Computed values

| Formula | Symmetry | Theory | Remark | Result |
|---|---|---|---|---|
| Mo3CrV4 | Fmmm | PBEsol | - | volume of the conventional unit cell (32 atoms) 434.8 Å³ |
| LiGaSe2 (lithium gallium selenide) | Pna2_1 | r²SCAN+D3 | - | volume of the conventional unit cell 366.7 Å³; number of atoms in the cell 16; volume per atom 22.92 Å³ |
| Cd4AuPt3 | P4/mmm | PET-OMAD-S (machine-learned potential) | - | volume of the conventional unit cell (Z = 1) 136.3 Å³; volume per atom 17.04 Å³ |
| A15 niobium-germanium | - | r2SCAN | - | volume of the conventional unit cell (Z = 2) 136.1 Å³ |
| AgCs2F4 | Cmce | RPBE | - | volume of the conventional unit cell 711.8 Å³; number of formula units Z 4 |
| NiFe2B | I-4 | PET-OMat-S (machine-learned potential) | - | volume of the conventional unit cell 306.0 Å³; number of atoms in the cell 32 |
| BiLi2PF12 | P-1 | PBEsol | - | volume of the conventional unit cell (16 atoms) 194.2 Å³ |
| Zn6AsP2Br3 | P2 | PBEsol | - | volume of the conventional unit cell 255.8 Å³; number of formula units Z 1 |
| TlAuLa2 | P4/mmm | r2SCAN | - | volume of the conventional unit cell (Z = 1) 116.2 Å³ |
| hexagonal tricobalt nitride | - | HISS | doubtful: the cell isn't fully relaxed | volume of the conventional unit cell (8 atoms) 86.66 Å³; volume per atom 10.83 Å³ |
| TiHf2S4Se2 | Cm | MACE-MPA-0+D3(BJ) (machine-learned potential) | - | volume of the conventional unit cell 385.7 Å³; number of atoms in the cell 18 |
| GaSc5Te4 | I4/m | PET-OMat-S (machine-learned potential) | - | volume of the conventional unit cell 499.5 Å³; number of formula units Z 2 |